Simulation summary

| Crystal | Symmetry | Case | Functional | Result |
|---|---|---|---|---|
| In$_2$AlP$_3$ | I$\bar{4}$m2 | free carriers (electrons) | r2SCAN + spin-orbit coupling | thermopower S with 1e+18 carriers/cm³ at 900 K -601 uV/K; thermopower S with 1e+19 carriers/cm³ at 900 K -409 uV/K; thermopower S with 1e+20 carriers/cm³ at 900 K -243 uV/K; thermopower S with 1e+21 carriers/cm³ at 900 K -124 uV/K |
| KCaClBr$_2$ | Cmcm | - | r2SCAN+D3(BJ) | theoretical band gap E$_g$ 5.16 eV |